Computed values

InCuS (R-3m, rhombohedral) by r2SCAN -> E_f -0.11 eV per atom
LaBrCl2 (P2_1/m, monoclinic) by r²SCAN+rVV10 -> E_f -2.68 eV per atom
NaGd(SO4)2·H2O (P3_221, trigonal) by r2SCAN -> E_f -2.00 eV per atom
Ti4CrC5 (I4/m, tetragonal) by r2SCAN -> E_f -0.74 eV per atom
PtSn4S8Se2 (P3m1, trigonal) by MACE-MPA-0 (machine-learned potential) (remark: doubtful: it includes the strain energy of another functional's geometry) -> E_f -0.37 eV per atom
Mg2CoRhGa3 (Cm, monoclinic), superlattice with a 1 + 1 repeat by r2SCAN -> E_f -0.36 eV per atom
Ti2PtS4Se2 (P3m1) by r²SCAN+D3(BJ) -> E_f -1.15 eV per atom
HfAu9 (C2/m, monoclinic) by r2SCAN -> E_f -0.20 eV per atom
AcHI (R-3m) by r²SCAN+rVV10 -> E_f -1.21 eV per atom
La5Ir2Pt2 (Cmce, orthorhombic) by r2SCAN -> E_f -0.95 eV per atom
ZnCoFe4O8 (R3m, rhombohedral) by r²SCAN+U -> E_f -1.64 eV per atom
ordered Sr0.5Ca1.5Pt3Zn (R3m, rhombohedral) by PET-MAD-S 1.6 (machine-learned potential) -> E_f -0.97 eV per atom